{"formula": "V4SiTe8", "sg": "#216", "xc": "GGA-PBEsol", "softest optical mode frequency at q = 0 (negative if unstable) [cm⁻¹]": 69.55}
{"formula": "ZrCoAs", "sg": "F-43m", "case": "+2.4% biaxial strain in the (001) plane, other dimensions held", "xc": "r²SCAN", "softest optical mode frequency at q = 0 (negative if unstable) [cm⁻¹]": 191.9}
{"formula": "ScCr2Te4", "sg": "#12", "xc": "SevenNet-0 (machine-learned potential)", "softest optical mode frequency at q = 0 (negative if unstable) [cm⁻¹]": 60.46}
{"formula": "C52H46O4", "sg": "#2", "case": "under 3 GPa pressure", "xc": "rVV10", "softest optical mode frequency at q = 0 (negative if unstable) [cm⁻¹]": 48.02}